Computed values

## Zr$_2$HfMg$_2$ (I4/mmm, #139)
r2SCAN results
avg. Bader vol. (Mg): 16.3 Å^3
avg. Bader vol. (Hf): 22.2 Å^3
avg. Bader vol. (Zr): 29.3 Å^3

## HgBa$_2$Te$_2$F$_2$ (P$\bar{4}$m2, #115)
r2SCAN+rVV10 results
avg. Bader vol. (Ba): 25.4 Å^3
avg. Bader vol. (Hg): 28.1 Å^3
avg. Bader vol. (Te): 42.9 Å^3
avg. Bader vol. (F): 14.9 Å^3

## In$_7$Pt$_4$Ba$_3$ (C2/m, #12)
r2SCAN results
avg. Bader vol. (Ba): 25.2 Å^3
avg. Bader vol. (Pt): 28.6 Å^3
avg. Bader vol. (In): 23.1 Å^3

## Pt$_5$NiFe$_2$ (Pbam, #55)
r2SCAN results
avg. Bader vol. (Fe): 9.6 Å^3
avg. Bader vol. (Ni): 10.4 Å^3
avg. Bader vol. (Pt): 16.7 Å^3

## KNiTc2O8 (C2/m)
r2SCAN+U results
avg. Bader vol. (K): 20.1 Å^3
avg. Bader vol. (Ni): 8.6 Å^3
avg. Bader vol. (Tc): 11.7 Å^3
avg. Bader vol. (O): 16.8 Å^3

## Bi$_5$InHg$_2$ (Cm, #8)
r2SCAN+rVV10 results
avg. Bader vol. (Hg): 28.4 Å^3
avg. Bader vol. (In): 26.0 Å^3
avg. Bader vol. (Bi): 31.6 Å^3

## Zn$_8$MgSr$_3$ (R3m, #160)
r2SCAN results
avg. Bader vol. (Sr): 19.2 Å^3
avg. Bader vol. (Mg): 10.1 Å^3
avg. Bader vol. (Zn): 22.8 Å^3

## Ru$_2$Ni (Cmcm, #63)
r2SCAN results
avg. Bader vol. (Ni): 10.3 Å^3
avg. Bader vol. (Ru): 13.6 Å^3

## BaTbMn2O6 (Cmmm)
r2SCAN+U results
avg. Bader vol. (Ba): 20.1 Å^3
avg. Bader vol. (Tb): 13.5 Å^3
avg. Bader vol. (Mn): 7.0 Å^3
avg. Bader vol. (O): 11.3 Å^3

## Ra$_3$P$_4$ (Fdd2, #43)
r2SCAN+rVV10 results
avg. Bader vol. (Ra): 32.7 Å^3
avg. Bader vol. (P): 31.8 Å^3

## AlMg$_3$Ba (P2$_1$/m, #11)
r2SCAN results
avg. Bader vol. (Ba): 33.4 Å^3
avg. Bader vol. (Mg): 18.8 Å^3
avg. Bader vol. (Al): 54.0 Å^3

## Au$_2$CoSc$_5$ (Pbam, #55)
r2SCAN results
avg. Bader vol. (Sc): 12.4 Å^3
avg. Bader vol. (Co): 30.3 Å^3
avg. Bader vol. (Au): 33.3 Å^3

## Ni3P (P42/n)
r2SCAN results
avg. Bader vol. (Ni): 10.2 Å^3
avg. Bader vol. (P): 12.0 Å^3

## NiMoTi$_2$ (Fm$\bar{3}$m, #225)
r2SCAN results
avg. Bader vol. (Ti): 10.1 Å^3
avg. Bader vol. (Mo): 20.6 Å^3
avg. Bader vol. (Ni): 16.6 Å^3

## Hg$_3$CaCl$_8$ (Cm, #8)
r2SCAN+rVV10 results
avg. Bader vol. (Ca): 13.2 Å^3
avg. Bader vol. (Hg): 21.7 Å^3
avg. Bader vol. (Cl): 31.0 Å^3

## Cu2GaS3 (Imm2)
r2SCAN results
avg. Bader vol. (Cu): 13.2 Å^3
avg. Bader vol. (Ga): 12.5 Å^3
avg. Bader vol. (S): 23.4 Å^3

## PuMgCaN$_3$ (P2$_1$/m, #11)
r2SCAN results
avg. Bader vol. (Ca): 11.6 Å^3
avg. Bader vol. (Mg): 5.4 Å^3
avg. Bader vol. (Pu): 15.6 Å^3
avg. Bader vol. (N): 15.8 Å^3

## Ga3Al4 (Immm)
r2SCAN results
avg. Bader vol. (Ga): 19.1 Å^3
avg. Bader vol. (Al): 14.4 Å^3

## Y$_2$SrBa$_3$Sb$_2$O$_{12}$ (R3, #146)
r2SCAN results
avg. Bader vol. (Ba): 22.5 Å^3
avg. Bader vol. (Sr): 17.6 Å^3
avg. Bader vol. (Y): 11.8 Å^3
avg. Bader vol. (Sb): 8.7 Å^3
avg. Bader vol. (O): 14.1 Å^3

## IrMg$_4$Ca (Pmma, #51)
r2SCAN results
avg. Bader vol. (Ca): 17.3 Å^3
avg. Bader vol. (Mg): 15.4 Å^3
avg. Bader vol. (Ir): 59.5 Å^3

## SrC2 (Immm)
r2SCAN results
avg. Bader vol. (Sr): 18.8 Å^3
avg. Bader vol. (C): 20.0 Å^3

## Pd3Ag4Au2 (C2/m)
r2SCAN results
avg. Bader vol. (Pd): 16.2 Å^3
avg. Bader vol. (Ag): 15.7 Å^3
avg. Bader vol. (Au): 18.4 Å^3

## K5TiCl8 (Cmmm, no. 65)
r2SCAN+U+rVV10 results
avg. Bader vol. (K): 21.4 Å^3
avg. Bader vol. (Ti): 9.6 Å^3
avg. Bader vol. (Cl): 35.0 Å^3

## Y2NiCu (Amm2)
r2SCAN results
avg. Bader vol. (Y): 17.3 Å^3
avg. Bader vol. (Ni): 24.6 Å^3
avg. Bader vol. (Cu): 23.8 Å^3